DFT results

formula; space group; functional; result
SrGeMoO5; C2/c; r2SCAN+U; "vibrational contribution to the entropy at 50 K 11.2 J/(mol K); vibrational contribution to the entropy at 100 K 40.8 J/(mol K); vibrational contribution to the entropy at 200 K 105.6 J/(mol K); vibrational contribution to the entropy at 298 K 160.8 J/(mol K); vibrational contribution to the entropy at 600 K 280.8 J/(mol K); vibrational contribution to the entropy at 1000 K 377.6 J/(mol K)"
Sr3Ta6Si4O26; P-62m; r2SCAN, harmonic, at constant volume; constant-volume heat capacity at 298 K (r2SCAN, harmonic approximation) 702 J/(mol K)